| formula | symmetry | theory | m_e* along c [m₀] | electron effective mass along a [m₀] | electron effective mass along b [m₀] |
|---|---|---|---|---|---|
| AgGaTeSe | No. 24 | r²SCAN+rVV10 | 0.094 | 0.098 | 0.12 |